## RuO₃(0001) surface [P6₃22, no. 182], top layer half a layer of O, then Ru
DFT-r2SCAN results
work function: 6.50 eV

## ordered TiGe₀.₁₂₅Si₀.₈₇₅(011̄) surface [P1̄, no. 2], top layer Ti, then Si
DFT-r2SCAN results
work function: 3.88 eV

## CaWB₃(100) surface [P2₁/m, no. 11], top layer Ca, then W
DFT-r2SCAN results
work function: 2.64 eV

## ScTiOs₂(311) surface [Fm3̄m, no. 225]
DFT-PBEsol results
work function: 3.56 eV